First-principles data

When O vacancy in C14H13N5O5 in P-1 (site 2i at 0.38 0.73 0.93, in equilibrium with the phases into which the crystal would decompose) is calculated with r2SCAN+rVV10 with HSE06 band edges (remark: Its formation energy is below zero at every Fermi level, so either the crystal takes up this defect in bulk, or a competing phase that would limit it isn't listed), the formation energy with Fermi level at valence band top (charge +1) is -1.01 eV, the formation energy with Fermi level at valence band top (charge 0) is -0.80 eV and the formation energy with Fermi level at valence band top (charge -1) is 2.01 eV.
We ran r2SCAN+rVV10 on ZrSbAs in Pnnm and found that its volume is 22.0 Å³/atom.
We ran r2SCAN+rVV10 on the magnesium zirconium nitride MgZr$_5$N$_6$ in P$\bar{3}$m1 and found that its width of the clear window above the lowest plasmon is 0.29 eV, its width of the hyperbolic range of photon energy is 0.37 eV, its chroma C* is 73, its lightness L* is 94, its redness a* is -14 and its yellowness b* is 72.
In experiments on unstrained BaO2 (tetragonal CaC2 type, I4/mmm), a = 3.815, c = 6.851 Å (298 K). We ran HSE on CaC2-type BaO$_2$ (+0.75% [110] uniaxial strain) (remark: doubtful: two programs disagree under PBEsol) and found that its lattice constant c is 6.848 Å.